DFT results

## antimony orthophosphate (space group #11), free carriers (electrons)
HSE06 + spin-orbit coupling results
S at carrier concentration 1e+18 cm⁻³ and T = 600 K: -766 μV K⁻¹
S at carrier concentration 1e+19 cm⁻³ and T = 600 K: -568 μV K⁻¹
S at carrier concentration 1e+20 cm⁻³ and T = 600 K: -371 μV K⁻¹
S at carrier concentration 1e+21 cm⁻³ and T = 600 K: -183 μV K⁻¹

## Zn2GeSiN4 (space group #82), free carriers (electrons)
HSE06 + spin-orbit coupling results
S at carrier concentration 1e+18 cm⁻³ and T = 600 K: -420 μV K⁻¹
S at carrier concentration 1e+19 cm⁻³ and T = 600 K: -229 μV K⁻¹
S at carrier concentration 1e+20 cm⁻³ and T = 600 K: -79 μV K⁻¹

## CuAlCOCl4 (space group #2), free carriers (electrons)
r²SCAN + spin-orbit coupling results
remark: The electrons are so heavy that they may hop rather than move in bands, which the calculation assumes
S at carrier concentration 1e+18 cm⁻³ and T = 600 K: -829 μV K⁻¹
S at carrier concentration 1e+19 cm⁻³ and T = 600 K: -630 μV K⁻¹
S at carrier concentration 1e+20 cm⁻³ and T = 600 K: -432 μV K⁻¹
S at carrier concentration 1e+21 cm⁻³ and T = 600 K: -233 μV K⁻¹

## BaCaGa4O8 (space group #44), hole carriers
r²SCAN + spin-orbit coupling results
S at carrier concentration 1e+18 cm⁻³ and T = 600 K: 780 μV K⁻¹
S at carrier concentration 1e+19 cm⁻³ and T = 600 K: 582 μV K⁻¹
S at carrier concentration 1e+20 cm⁻³ and T = 600 K: 385 μV K⁻¹
S at carrier concentration 1e+21 cm⁻³ and T = 600 K: 197 μV K⁻¹